{"formula": "β-silver mercuric iodide", "xc": "r2SCAN+D4", "density ρ [g/cm3]": 5.92, "energy relative to the most stable decomposition products [meV atom⁻¹]": -1, "experimental value": "density = 6.02 g/cm³"}
{"formula": "ZrCu", "sg": "Pm-3m", "xc": "DFT (r2SCAN)", "density ρ [g/cm3]": 7.40, "energy relative to the most stable decomposition products [meV atom⁻¹]": 46, "cohesion energy [eV/atom]": 4.91, "electronic density of states at the Fermi level N(EF) [per eV per atom]": 0.52, "experimental value": "ZrCu (amorphous): density = 7.3 g/cm³ (metallic glass)"}